First-principles data

compound  space group  case  functional  remark  result
NbIr  P4/mmm  (101) surface, 4.6 Å film  GGA-PBEsol  doubtful: the cells may differ in a second way, such as a distortion that only some of them made, so their differences needn't come from the stated change  electron work function 4.4 eV
orthorhombic CaLaGaO4  Pnma, no. 62  T/K = 300  r²SCAN  -  lattice thermal conductivity along the a axis within a single 100 nm grain 2.9 W/(m K); κ_L along b in a single 100 nm grain 5.2 W/(m K); c-axis lattice thermal conductivity of a single 100 nm grain 3.9 W/(m K)